Calculated properties

1. In2HfN3 (P-3m1): r²SCAN unit-cell volume (Z = 1) 75.58 Å³
2. CaZnAsH (R3̄m): PBEsol+D3(BJ) unit-cell volume (hexagonal axes, 24 atoms) 401.6 Å³
3. Sr7Ni2O12 (R32): HSE unit-cell volume (hexagonal axes) 904.0 Å³, number of formula units Z 3, volume per atom 14.35 Å³
4. SnGe2Te3 (I4/mmm): GGA-PBE unit-cell volume (12 atoms) 347.9 Å³
5. Sr₂SnRuO₆ (I4/m): MACE-MPA-0 (machine-learned potential) unit-cell volume 264.8 Å³, number of formula units Z 2
6. Ga₂PSb (Pmc2₁): BEEF-vdW unit-cell volume 203.5 Å³, number of atoms in the cell 8
7. Cd₄Te₃S (P4̄3m): PBEsol+D3(BJ) unit-cell volume 248.3 Å³, number of formula units Z 1
8. CaBPO5 (P3121): r²SCAN unit-cell volume (Z = 3) 255.7 Å³
9. Ti₂MoSiGe₅ (C2): PET-OMAD-S (machine-learned potential) unit-cell volume (Z = 2) 268.6 Å³
10. HgMg₄Se₄Te (Imm2): PET-OMAD-S (machine-learned potential) unit-cell volume 560.0 Å³, number of formula units Z 2
11. Dy2S3 (Pnma): GGA-PBE unit-cell volume 432.4 Å³, number of formula units Z 4, volume per atom 21.62 Å³
12. Al₃As₂PO₁₂ (C2): GGA-PBEsol unit-cell volume 491.4 Å³, number of atoms in the cell 36
13. Ag₃Cu₃Sn₂ (Pm): GGA-PBE unit-cell volume 136.7 Å³, number of atoms in the cell 8, volume per atom 17.09 Å³
14. KCaBiCl₆ (P3̄1c): HSEsol unit-cell volume (18 atoms) 577.3 Å³
15. Ga₂NAs (P3m1): GGA-PBE unit-cell volume (4 atoms) 70.34 Å³
16. PbCu2O4 (I41/a): r2SCAN+U unit-cell volume (28 atoms) 305.2 Å³, volume per atom 10.90 Å³